Simulation summary

Pt2SSe3 [Cm, No. 8] by rev-vdW-DF2 => cell volume 240.2 Å³, number of atoms in the cell 12
CaAg2NI [P4/mmm, No. 123] by LAK => cell volume V 109.0 Å³, number of atoms in the cell 5
Y4Cu4O4Se3S [I4mm] by HSE06 => volume of the conventional unit cell 517.9 Å³, number of atoms in the cell 32, volume per atom 16.18 Å³
MnCo3Fe4B4 [Amm2, No. 38] by r2SCAN => volume of the unit cell (24 atoms) 217.5 Å³
TlKSeS [Ima2, No. 46] by r2SCAN => unit cell volume 449.0 Å³, number of atoms in the cell 16, volume per atom 28.07 Å³
Al6N5P [R3, No. 146] by PBEsol => conventional cell volume (hexagonal axes) 424.1 Å³, number of formula units Z 3, volume per atom 11.78 Å³
alpha'-Sr2SiO4 [Pnma] by r2SCAN => unit cell volume (28 atoms) 389.2 Å³
PbMgO2 [P4mm, No. 99] by vdW-DF-cx => unit-cell volume (4 atoms) 65.86 Å³
W4NbTa3 [I4mm, No. 107] by PBEsol => cell volume V 264.6 Å³, number of formula units Z 2
SnSiS2Se2 [C2, No. 5] by PBEsol => cell volume 316.6 Å³, number of atoms in the cell 12
LiAlO2 [R3m] by MACE-MPA-0 (machine-learned potential) => volume of the conventional unit cell (hexagonal axes) 125.4 Å³, number of formula units Z 3
Ga5Al3P6As2 [Cm] by PET-OMat-S (machine-learned potential) => unit-cell volume 688.7 Å³, number of formula units Z 2, volume per atom 21.52 Å³
AuAgK2S2 [Amm2, No. 38] by TM => cell volume V (Z = 2) 293.3 Å³
Hg2CdZnO4 [I-42m] by r2SCAN => volume of the conventional unit cell 250.4 Å³, number of formula units Z 2
W2Se3Te [P-3m1, No. 164] by rVV10 => cell volume V 271.5 Å³, number of atoms in the cell 12
AlZn3ScO6 [R3m, No. 160] by r²SCAN+D3(BJ)-ATM => volume of the unit cell (hexagonal axes, 33 atoms) 366.2 Å³
Sc2TaNbO8 [Cm] by MACE-MPA-0 (machine-learned potential) => unit cell volume 315.0 Å³, number of formula units Z 2
CoZr2Hf [Pnma, No. 62] by r2SCAN => unit cell volume 317.8 Å³, number of formula units Z 4
FeCdK2O4 [I-4, No. 82] by r²SCAN+U => volume of the conventional unit cell 257.1 Å³, number of atoms in the cell 16, volume per atom 16.07 Å³
hcp Li by PBEsol => cell volume 40.45 Å³, number of atoms in the cell 2
GaVNi2 [Fm-3m, No. 225] by AM05 => unit cell volume 187.2 Å³, number of formula units Z 4
Cd2PbSeTe2 [P3m1, No. 156] by PBEsol => cell volume (Z = 2) 424.6 Å³
W3Hf2Ti3Si8 [Pmm2, No. 25] by PBE => cell volume V 250.9 Å³, number of formula units Z 1
Al6Pt4NbTa [I4/mmm, No. 139] by HSE06 => volume of the unit cell (24 atoms) 365.2 Å³